Compound	Space group	System	Theory	Remark	Result
lithium indium diselenide (LiInSe₂)	R3̄m, #166	-	r2SCAN	-	In quadrupolar coupling constant C_Q (absolute value) 3.90 MHz; maximum indium nuclear quadrupole resonance (NQR) frequency 0.649 MHz; zz component of the Se electric-field-gradient tensor in its principal axis system -3.09 ×10²¹ V/m²; asymmetry parameter of the electric field gradient at Se 0.00
palladium trifluoride (PdF₃)	R3̄c, #167	under +5.4% shear between [11̄00] and [112̄0]	optB88-vdW	-	calculated band gap 0.00 eV
C12H12BiBr3N2	P-1	-	HSE06	-	calculated band gap 3.94 eV
P3̄1c Ti₆O(0001) on top of I4̄2d CuBS₂(103)	-	-	r2SCAN+rVV10	this method failed a lab check: work of separation	ideal work of separation (W_sep) 3.10 J m-2
Ta₂W₂Ti	C2/m, #12	-	PET-MAD-S 1.6 (machine-learned potential)	-	lowest zone-centre optic mode frequency (negative when imaginary) 89.85 cm⁻¹
MgGaAlF₆	P312, #149	-	r2SCAN	-	formation energy relative to the convex hull 123 meV atom⁻¹; cohesive energy (E_coh) 4.80 eV per atom; ρ_calc 3.08 g cm⁻³
NiPd₂Ga₈	C2/m, #12	-	r2SCAN	-	Ga 4p electron count per atom (filled states) 2.0; occupied Ga 4p band center relative to the Fermi level -4.19 eV
Pm3̄n V₃Sn(100) on top of Fm3̄m TiN(100)	-	-	r2SCAN+rVV10	-	ideal work of separation (W_sep) 2.61 J m-2; minimum interfacial distance 1.96 Å; Φ(V₃Sn) − Φ(TiN) 0.755 eV
molybdenum pentafluoride (MoF₅)	Pbcm, #57	-	r2SCAN+U+rVV10	-	average Bader charge of Mo 2.98 e; average Bader charge of F -0.60 e
MnNb₂S₆	C2/m, #12	-	r2SCAN+rVV10	not the ground state	calculated band gap 0.00 eV
Tl₂MnSiTe₄	I4̄2m, #121	-	PBEsol	-	calculated band gap 0.33 eV
SnGeSe₂	R3m, #160	temperature: 900, bands: hse06, carriers: holes, doping: 19	r2SCAN's bands fitted to HSE06's (with spin-orbit coupling)	-	E_g of the adopted band structure in HSE06 with spin-orbit interaction 0.46 eV